Simulation summary

At the r2SCAN meta-GGA level, OsPbO₃ (space group #227) shows a cell volume (80 atoms) of 1106 Å³.
According to HSE06 hybrid DFT, BiLi₂TlCl₆ (space group #148) has a volume of the conventional unit cell (hexagonal axes, 30 atoms) of 892.2 Å³.
According to r2SCAN meta-GGA, Rh₁₉Y₅P₁₂ (space group #189) has a unit-cell volume (36 atoms) of 536.8 Å³ and a volume per atom of 14.91 Å³.
At the PET-MAD-S 1.6 (machine-learned potential) level, Al₂Ga₃Sb₅ (space group #160) shows a unit cell volume (hexagonal axes) of 874.6 Å³ and a number of formula units Z of 3.
According to MACE-MPA-0 (machine-learned potential), SnTi₅ (space group #65) has a unit cell volume of 213.6 Å³, a number of formula units Z of 2 and a volume per atom of 17.80 Å³.
At the r2SCAN meta-GGA level, Au₄Cr (space group #87) shows a cell volume V (10 atoms) of 170.6 Å³ and a volume per atom of 17.06 Å³.
According to DFT (PBEsol), Al₄Ga₂InScO₁₂ (space group #1) has a volume of the unit cell of 216.2 Å³ and a number of atoms in the cell of 20.
At the DFT (PBEsol) level, AlBiSc₂O₆ (space group #187) shows a volume of the unit cell (10 atoms) of 127.9 Å³ and a volume per atom of 12.79 Å³.
At the DFT (PBEsol) level, orthorhombic OsB2 (space group Pmmn) shows a volume of the unit cell (Z = 2) of 54.59 Å³.
According to r²SCAN+U+rVV10, C₆H₂₀CuMnO₁₆ (space group #2) has a conventional cell volume of 368.7 Å³ and a number of atoms in the cell of 44.
At the r2SCAN meta-GGA level, Ni₇Ca₃B₂ (space group #166) shows a volume of the unit cell (hexagonal axes, 36 atoms) of 475.2 Å³.
According to PET-OMAD-S+D3(BJ) (machine-learned potential), Mg₅S₂Se₂Te (space group #119) has a unit cell volume of 500.5 Å³ and a number of formula units Z of 2.